Simulation summary

| Crystal | Symmetry | Theory | Result |
|---|---|---|---|
| NiSi | Pmmn, No. 59 | WC | volume of the conventional unit cell (4 atoms) 45.75 Å³ |
| Ni4In6BiSb | Amm2, No. 38 | r²SCAN+rVV10 | cell volume 446.3 Å³; number of formula units Z 2; volume per atom 18.60 Å³ |
| In3N2P | I-4m2, No. 119 | PBEsol | unit cell volume (12 atoms) 220.5 Å³; volume per atom 18.37 Å³ |
| CsZnInP2 | C2/m | PBEsol | volume of the conventional unit cell 549.8 Å³; number of atoms in the cell 20; volume per atom 27.49 Å³ |
| RbBa2SbO | P4/mmm | ωB97X | conventional cell volume (Z = 1) 164.8 Å³; volume per atom 32.96 Å³ |
| GeTe2 | I4/mmm | rVV10 | volume of the conventional unit cell 377.9 Å³; number of atoms in the cell 12 |
| MnPd72Si23 | P1, No. 1 | PBEsol | cell volume (96 atoms) 1363 Å³ |
| SnMoS4 | P3m1, No. 156 | rev-vdW-DF2 | volume of the unit cell (Z = 1) 122.4 Å³ |
| PbTiO3 | Amm2 | PBE | unit cell volume 130.4 Å³; number of formula units Z 2 |
| Hf2TeO7 | P21/c, No. 14 | r2SCAN | cell volume V 490.8 Å³; number of atoms in the cell 40; volume per atom 12.27 Å³ |
| Ti3VC2N2 | C2/m, No. 12 | PBEsol | unit cell volume 149.2 Å³; number of formula units Z 2 |
| HfMnIrSn | F-43m, No. 216 | HSE06 | cell volume V (Z = 4) 255.7 Å³; volume per atom 15.98 Å³ |
| In5Ga2PSb6 | R3m | PET-OMat-S (machine-learned potential) | volume of the unit cell (hexagonal axes, Z = 3) 1393 Å³ |
| Li5CaF7 | Cmcm, No. 63 | r2SCAN | unit cell volume (52 atoms) 485.7 Å³ |
| C6H16Cl2P2Sn | P-1 | r²SCAN+rVV10 | volume of the conventional unit cell (Z = 2) 583.7 Å³; volume per atom 10.81 Å³ |
| MnP-type PdSi | Pnma | PBEsol | cell volume 116.3 Å³; number of formula units Z 4 |
| Cs2IrOCl5 | Cmcm, No. 63 | HSE06 | volume of the conventional unit cell (36 atoms) 1084 Å³; volume per atom 30.11 Å³ |
| Ir5Pt | P4/mmm, No. 123 | LDA | conventional cell volume (6 atoms) 83.52 Å³; volume per atom 13.92 Å³ |
| ZrAlC2 | P4/mmm, No. 123 | PBEsol | volume of the unit cell 45.97 Å³; number of atoms in the cell 4; volume per atom 11.49 Å³ |
| AlCrO3 | P321, No. 150 | r²SCAN+U | unit cell volume (40 atoms) 363.2 Å³ |
| CoNi2Ge4 | R-3m, No. 166 | r2SCAN | unit-cell volume (hexagonal axes) 299.0 Å³; number of formula units Z 3 |
| CuFeO(PO4) | Pnma, No. 62 | r²SCANh | conventional cell volume 344.3 Å³; number of atoms in the cell 32 |
| CaCu4In2Sn | R-3m, No. 166 | HSE03 | cell volume V (hexagonal axes, 24 atoms) 479.3 Å³ |
| Cs2NaInI4 | P2/m, No. 10 | r2SCAN | volume of the conventional unit cell (Z = 1) 383.3 Å³ |
| BaSiO3 | R-3m | r2SCAN | unit-cell volume (hexagonal axes) 532.9 Å³; number of formula units Z 9; volume per atom 11.84 Å³ |
| RbMo3Se3 | P63/m, No. 176 | r²SCAN+D3(BJ)-ATM | cell volume V 335.2 Å³; number of atoms in the cell 14 |
| PtTe | R3m, No. 160 | HSEsol | conventional cell volume (hexagonal axes) 389.9 Å³; number of formula units Z 9; volume per atom 21.66 Å³ |
| CoPt5Si3 | I-4m2, No. 119 | r2SCAN | cell volume V (18 atoms) 265.9 Å³; volume per atom 14.77 Å³ |
| NiAg7 | Fm-3m, No. 225 | PBEsol | cell volume V 507.7 Å³; number of atoms in the cell 32 |
| CaAlF6 | Fm-3m, No. 225 | SevenNet-l3i5 (machine-learned potential) | cell volume (32 atoms) 546.7 Å³ |
| MgScGaO4 | R3m, No. 160 | r2SCAN | unit cell volume (hexagonal axes, 21 atoms) 235.6 Å³; volume per atom 11.22 Å³ |
| delafossite PdCoO2 | - | optB88-vdW | cell volume (hexagonal axes, Z = 3) 126.7 Å³; volume per atom 10.56 Å³ |